Computed values

At the r2SCAN+U level, Ba7BiCu4Ir4O24 (space group P1, no. 1) (remark: the magnetic order is undecided) shows a total spin moment of 0.71 μB/formula unit.
At the GGA-PBEsol level, Zr7Pd16Ga8Po (space group Fm-3m, no. 225) shows a total magnetic moment per formula unit of 0.00 μB.
At the GGA-PBE level, Mo6CoIr (space group Pm-3, no. 200) (remark: another spin order may be lower) shows a magnetic moment of 1.90 μB per formula unit.
According to GGA-PBEsol, TiNbAsSe (space group Pmc21, no. 26) has a total magnetic moment of 0.00 μB/formula unit.
According to r2SCAN+rVV10, Ag2CdSiS4 (space group Pmn21) has a total magnetic moment of 0.00 μB per formula unit.
At the r2SCAN+rVV10 level, B2O3 (space group P32) shows a net magnetisation per formula unit of 0.00 μ_B.
According to r²SCAN, Nb15TcC16 (space group I4mm) has a magnetic moment of 0.00 μB/formula unit.
According to r2SCAN+rVV10, RbSCN (space group Ima2, no. 46) has a total magnetic moment of 0.00 μB per formula unit.
At the r2SCAN0 level, WMnO4 (space group Cmcm, no. 63) (remark: not the ground state) shows a total spin moment per formula unit of 5.00 μB.
At the r²SCAN level, Li3Mn4Ni4Ge4 (space group P-43m) shows a total magnetic moment of 15.16 μB per formula unit.
According to rev-vdW-DF2, Sn15SiH64 (space group P1, no. 1) has a magnetic moment of 0.00 μB/formula unit.
At the r²SCAN level, NaSr2Zn2N3 (space group I4/mmm, no. 139) shows a magnetic moment of 0.07 μB per formula unit.
According to r²SCAN, RaI2 (space group Fm-3m) has a magnetic moment of 0.00 μB/formula unit.
At the r2SCAN+rVV10 level, Cs2HfI4Br2 (space group P42/mnm, no. 136) shows a net moment of 0.00 μB/formula unit.
At the LDA (VWN) level, FeSb2 (space group Fmmm, no. 69) (remark: not the ground state) shows a magnetic moment of 0.00 μB per formula unit.
According to r²SCAN, La7Ag8ZrO16 (space group Cm) (remark: the magnetic order is undecided) has a net moment of 1.00 μB/formula unit.